DFT results

formula; space group; theory; calculated minimum vertical gap between the valence and conduction bands [eV]; mass density [g/cc]; decomposition energy ΔE_d (compound minus competing phases) [meV atom⁻¹]
LiBe(CO3)F; P63; HSE06; 8.52; 1.89; -4